Li2GeP2 in I-42d, (101) surface / r²SCAN (remark: perhaps lowered by a distortion) / surface energy 0.53 J/m2